DFT results

Within PBEsol, YAgAs (P-6m2) is found to have a volume of the unit cell of 62.28 Å³ and a number of formula units Z of 1. Within r²SCAN, HfZrCr4 (F222) is found to have a unit cell volume of 388.1 Å³ and a number of formula units Z of 4. Within r²SCAN, ordered Hf₀.₅Zr₀.₅O₂ (P4̄m2) is found to have a unit-cell volume of 67.20 Å³, a number of atoms in the cell of 6 and a volume per atom of 11.20 Å³. orthorhombic MnFe₂PtNi₄ (Amm2) was studied in r²SCAN, where its unit-cell volume (Z = 2) equals 192.4 Å³. Pt2GeSi (Pmma) was studied in PET-OMat-S (machine-learned potential), where its volume of the unit cell equals 126.0 Å³ and its number of atoms in the cell equals 8. V8Ni (I4/mmm) was studied in PBEsol, where its cell volume (Z = 2) equals 226.9 Å³. MgCdZnO3 (Cm) was studied in SevenNet-l3i5 (machine-learned potential), where its cell volume equals 330.5 Å³ and its number of formula units Z equals 4. Within HSE06, monoclinic KMgSbBr₄Cl₂ (C2) is found to have a volume of the unit cell of 608.2 Å³ and a number of formula units Z of 2. Within PET-MAD-S 1.6 (machine-learned potential), hexagonal Al₃Y₃AgCuIn (P6̄) is found to have a conventional cell volume (Z = 1) of 190.5 Å³. Within r2SCAN-L, tetragonal NbRh₂Pd (P4/mmm) is found to have a unit-cell volume of 59.93 Å³, a number of formula units Z of 1 and a volume per atom of 14.98 Å³. orthorhombic MoFePt₂ (Pmmm) was studied in PBEsol, where its cell volume equals 56.46 Å³ and its number of formula units Z equals 1. cubic Cs₄HgGa₁₂Sb₆P₄ (I4̄3m) was studied in r²SCAN, where its cell volume V equals 1383 Å³ and its number of atoms in the cell equals 54. monoclinic V₂Se₃ (C2/m) was studied in r2SCAN+D3(BJ), where its unit cell volume equals 387.5 Å³ and its number of atoms in the cell equals 20. Yb2Th3 (P-3m1) was studied in r²SCAN, where its unit-cell volume (Z = 1) equals 163.1 Å³. Within PBEsol, MgCu2SnSe3Te (Cm) is found to have a unit cell volume of 399.1 Å³ and a number of atoms in the cell of 16. monoclinic Co₈Ni₃ (C2/m) was studied in r²SCAN, where its unit cell volume (22 atoms) equals 234.7 Å³. Within LDA, orthorhombic RbPbI₂Br (Pmmm) is found to have a conventional cell volume (5 atoms) of 203.0 Å³. Within HISS+SOC, cubic ZrRh₂Cu (Fm3̄m) is found to have a unit cell volume (Z = 4) of 238.7 Å³. rhombohedral NaInSe₂ (R3̄m) was studied in PBEsol, where its unit cell volume (hexagonal axes) equals 284.6 Å³ and its number of formula units Z equals 3. orthorhombic SnGe₈C₃ (Pmm2) was studied in PBEsol, where its unit cell volume (Z = 1) equals 215.4 Å³ and its volume per atom equals 17.95 Å³. Within HSE06, trigonal C₂NbMo₃ (P3̄m1) is found to have a unit cell volume of 151.3 Å³ and a number of formula units Z of 2. trigonal Pb₂CoZnO₂Se₂ (P3m1) was studied in HISS (remark: not the ground state), where its cell volume (8 atoms) equals 165.2 Å³. tetragonal ordered In₀.₈Al₀.₂As (I4̄m2) was studied in PBEsol, where its unit-cell volume equals 540.4 Å³ and its number of atoms in the cell equals 20. Within HISS, monoclinic In₅GaAs₂Bi₄ (C2) is found to have a unit cell volume of 789.7 Å³ and a number of formula units Z of 2. Within PET-OMAD-S (machine-learned potential), tetragonal MgTaRuCu (P4/nmm) is found to have a unit cell volume of 122.7 Å³ and a number of formula units Z of 2. Within PBE+D3(BJ), rhombohedral ordered CdSe₀.₅Te₀.₅ (R3m) is found to have a unit cell volume (hexagonal axes) of 383.8 Å³, a number of atoms in the cell of 12 and a volume per atom of 31.99 Å³. cubic CaAcZn₂ (Fm3̄m) was studied in r²SCAN, where its cell volume V (Z = 4) equals 438.1 Å³. Within r²SCAN, YPt2Sn2 (P21/m) is found to have a conventional cell volume of 225.4 Å³ and a number of atoms in the cell of 10. YNi2Ga3 (P6/mmm) was studied in PBE, where its volume of the unit cell (18 atoms) equals 290.3 Å³ and its volume per atom equals 16.13 Å³. Within PBE, rhombohedral GaAlO₃ (R3c) is found to have a conventional cell volume (hexagonal axes) of 281.6 Å³ and a number of formula units Z of 6. Within BEEF-vdW, orthorhombic CsYHgSe₃ (Cmcm) is found to have a volume of the conventional unit cell (Z = 4) of 803.8 Å³ and a volume per atom of 33.49 Å³. Within rVV10, monoclinic ordered Sb₂SSe₀.₅Te₁.₅ (Cm) is found to have a unit cell volume of 601.9 Å³ and a number of atoms in the cell of 20.